{"compound": "Mg3Sn5", "space_group": "Cmmm", "system": "119Sn Mössbauer spectrum", "method": "DFT (r2SCAN)", "site-averaged isomer shift δIS (CaSnO3 or SnO2 reference) [mm/s]": 2.56}
{"compound": "V12PtSn3", "space_group": "Pmmm", "system": "119Sn Mössbauer spectrum", "method": "DFT (r2SCAN)", "site-averaged isomer shift δIS (CaSnO3 or SnO2 reference) [mm/s]": 1.45}
{"compound": "Y2NiSn6", "space_group": "Cmmm", "system": "119Sn Mössbauer spectrum", "method": "DFT (r2SCAN)", "site-averaged isomer shift δIS (CaSnO3 or SnO2 reference) [mm/s]": 2.07}
{"compound": "YIr2Sn2", "space_group": "P4/nmm, tetragonal", "system": "recoil-free γ-ray resonance absorption by tin-119", "method": "DFT (r2SCAN)", "site-averaged isomer shift δIS (CaSnO3 or SnO2 reference) [mm/s]": 1.43}
{"compound": "Sc4Co2Sn5", "space_group": "P2/m, monoclinic", "system": "recoil-free γ-ray resonance absorption by tin-119", "method": "DFT (r2SCAN)", "site-averaged isomer shift δIS (CaSnO3 or SnO2 reference) [mm/s]": 2.06}
{"compound": "HoZnSn2", "space_group": "P4/nmm, tetragonal", "system": "recoil-free γ-ray resonance absorption by tin-119", "method": "DFT (r2SCAN)", "site-averaged isomer shift δIS (CaSnO3 or SnO2 reference) [mm/s]": 2.12}
{"compound": "Sn4SiSe6", "space_group": "Cc, monoclinic", "system": "recoil-free γ-ray resonance absorption by tin-119", "method": "r²SCAN+rVV10", "site-averaged isomer shift δIS (CaSnO3 or SnO2 reference) [mm/s]": 3.52}
{"compound": "Sr2Rh3PdSn4", "space_group": "P-4m2, tetragonal", "system": "recoil-free γ-ray resonance absorption by tin-119", "method": "DFT (r2SCAN)", "site-averaged isomer shift δIS (CaSnO3 or SnO2 reference) [mm/s]": 1.75}
{"compound": "La2Sn3Bi3", "space_group": "Pmmm, orthorhombic", "system": "recoil-free γ-ray resonance absorption by tin-119", "method": "r²SCAN+rVV10", "site-averaged isomer shift δIS (CaSnO3 or SnO2 reference) [mm/s]": 2.59}
{"compound": "Ba2Pd4GaSn3", "space_group": "P-4m2, tetragonal", "system": "recoil-free γ-ray resonance absorption by tin-119", "method": "DFT (r2SCAN)", "site-averaged isomer shift δIS (CaSnO3 or SnO2 reference) [mm/s]": 1.93}
{"compound": "Sr4In5Sn6", "space_group": "Cmc21", "system": "119Sn Mössbauer spectrum", "method": "DFT (r2SCAN)", "site-averaged isomer shift δIS (CaSnO3 or SnO2 reference) [mm/s]": 2.12}
{"compound": "Au4Ga2Sn5", "space_group": "C2/m", "system": "119Sn Mössbauer spectrum", "method": "DFT (r2SCAN)", "site-averaged isomer shift δIS (CaSnO3 or SnO2 reference) [mm/s]": 2.59}
{"compound": "BaAuInSn2", "space_group": "Imm2, orthorhombic", "system": "recoil-free γ-ray resonance absorption by tin-119", "method": "DFT (r2SCAN)", "site-averaged isomer shift δIS (CaSnO3 or SnO2 reference) [mm/s]": 2.20}
{"compound": "La2Ni3RuSn4", "space_group": "P-4m2, tetragonal", "system": "recoil-free γ-ray resonance absorption by tin-119", "method": "DFT (r2SCAN)", "site-averaged isomer shift δIS (CaSnO3 or SnO2 reference) [mm/s]": 1.69}
{"compound": "BaPdSn2", "space_group": "Cmcm, orthorhombic", "system": "recoil-free γ-ray resonance absorption by tin-119", "method": "DFT (r2SCAN)", "site-averaged isomer shift δIS (CaSnO3 or SnO2 reference) [mm/s]": 2.04}
{"compound": "Sr5Sn3", "space_group": "I4/mcm, tetragonal", "system": "recoil-free γ-ray resonance absorption by tin-119", "method": "DFT (r2SCAN)", "site-averaged isomer shift δIS (CaSnO3 or SnO2 reference) [mm/s]": 1.87}